DFT results

## B₄Fe (space group Pnnm, no. 58)
r²SCAN results
unit cell volume: 71.00 Å³
number of atoms in the cell: 10

## C₆H₁₈N₁₆O₆ (space group P1̄, no. 2)
r²SCAN+rVV10 results
unit cell volume: 388.2 Å³
number of formula units Z: 1

## O₄TaTb (space group C2/c, no. 15)
r²SCAN results
unit cell volume: 296.6 Å³
number of formula units Z: 4

## K₂Mg₂O₇Si₂ (space group P3̄1m, no. 162)
r²SCAN results
unit cell volume (13 atoms): 147.3 Å³